Computed values

formula  space group  functional  remark  result
face-centered cubic Mo  -  PW91  -  cell volume V (4 atoms) 64.43 Å³; volume per atom 16.11 Å³
DyICl2  Cmcm  optB88-vdW  -  cell volume V (16 atoms) 447.5 Å³
CaLiSn  I4/mmm, tetragonal  PBEsol  -  cell volume V (12 atoms) 303.6 Å³; volume per atom 25.30 Å³
Tl2RuCl6  I4/mmm  r2SCAN+rVV10  -  cell volume V 451.8 Å³; number of formula units Z 2; volume per atom 25.10 Å³
Na2Ni2O4I  P-1, triclinic  r2SCAN  -  cell volume V 266.0 Å³; number of atoms in the cell 18
Zn14AuGaTi16O48  R3, rhombohedral  HSEsol  -  cell volume V (hexagonal axes) 2405 Å³; number of formula units Z 3
La2SnTe  P4/mmm, tetragonal  r2SCAN  -  cell volume V (4 atoms) 140.4 Å³; volume per atom 35.11 Å³
Sr3Ag2PdZn3Ga3  Cm, monoclinic  PBEsol  doubtful: it relaxed to a cell whose proportions differ from the given one's by over 8%  cell volume V 548.6 Å³; number of formula units Z 2